| compound | space group | theory | result |
|---|---|---|---|
| La₈Sb₃Te₄Se | R3̄m | r²SCAN+rVV10 | unscreened plasma energy of free electrons 3.33 eV; least unscreened plasma energy over polarisations 3.19 eV; lowest plasmon 1.38 eV; width of clear window above plasmon 0.00 eV; sunlight absorbed by an opaque piece 60 %; daylight through a 10 nm film 58 % |
| RhVTa₂ | Ama2 | DFT-r2SCAN | unscreened plasma energy of free electrons 3.52 eV; lowest plasmon 10.68 eV; plasmonic quality −ε1/ε2 at 633 nm 0.10; sunlight absorbed by an opaque piece 34 %; daylight through a 10 nm film 11 %; width of hyperbolic range 0.00 eV |
| Al₂Au₃Cu₃ | Immm | DFT-r2SCAN | unscreened plasma energy of free electrons 7.65 eV; least unscreened plasma energy over polarisations 6.99 eV; lowest plasmon 13.03 eV; plasmonic quality −ε1/ε2 at 633 nm 1.8; sunlight absorbed by an opaque piece 24 %; daylight through a 10 nm film 43 % |
| Sr5ZnIn4 | P4/mmm | DFT-r2SCAN | unscreened plasma energy of free electrons 4.94 eV; least unscreened plasma energy over polarisations 4.24 eV; lowest plasmon 10.05 eV; plasmonic quality −ε1/ε2 at 633 nm 0.63; sunlight absorbed by an opaque piece 33 %; daylight through a 10 nm film 37 % |
| Cu₃Ni | I4/mmm | DFT-r2SCAN | unscreened plasma energy of free electrons 6.27 eV; least unscreened plasma energy over polarisations 6.11 eV; lowest plasmon 10.83 eV; plasmonic quality −ε1/ε2 at 633 nm 0.48; sunlight absorbed by an opaque piece 32 %; daylight through a 10 nm film 24 % |
| Ru₂CoMo | P4/mmm | DFT-r2SCAN | unscreened plasma energy of free electrons 5.45 eV; lowest plasmon 10.12 eV; plasmonic quality −ε1/ε2 at 633 nm 0.23; sunlight absorbed by an opaque piece 28 %; daylight through a 10 nm film 7 %; mean interband ε2 from 800 to 2500 nm 81 |
| Pt₂CuSe₄ | Fd3̄m | DFT-r2SCAN | unscreened plasma energy of free electrons 3.24 eV; lowest plasmon 19.95 eV; sunlight absorbed by an opaque piece 54 %; daylight through a 10 nm film 26 %; mean interband ε2 from 800 to 2500 nm 11 |
| AlGa₄Mg | P6/mmm | DFT-r2SCAN | unscreened plasma energy of free electrons 10.27 eV; least unscreened plasma energy over polarisations 9.15 eV; lowest plasmon 14.35 eV; plasmonic quality −ε1/ε2 at 633 nm 3.0; sunlight absorbed by an opaque piece 9 %; daylight through a 10 nm film 11 % |
| In₃Pt₄La₂ | Cmce | DFT-r2SCAN | unscreened plasma energy of free electrons 3.05 eV; least unscreened plasma energy over polarisations 2.86 eV; lowest plasmon 12.32 eV; plasmonic quality −ε1/ε2 at 633 nm 0.15; sunlight absorbed by an opaque piece 42 %; daylight through a 10 nm film 30 % |
| InCoHf | Cmcm | DFT-r2SCAN | unscreened plasma energy of free electrons 4.31 eV; least unscreened plasma energy over polarisations 2.41 eV; lowest plasmon 14.12 eV; sunlight absorbed by an opaque piece 42 %; daylight through a 10 nm film 23 %; width of hyperbolic range 0.00 eV |
| SbS₂O₈ | P3̄m1 | r²SCAN+rVV10 | unscreened plasma energy of free electrons 1.89 eV; least unscreened plasma energy over polarisations 0.35 eV; lowest plasmon 1.22 eV; interband onset 2.14 eV; width of clear window above plasmon 0.92 eV; sunlight absorbed by an opaque piece 79 % |
| BaCaPdSi3 | Fmmm | DFT-r2SCAN | unscreened plasma energy of free electrons 2.62 eV; least unscreened plasma energy over polarisations 1.46 eV; lowest plasmon 12.21 eV; sunlight absorbed by an opaque piece 56 %; daylight through a 10 nm film 45 %; width of hyperbolic range 0.00 eV |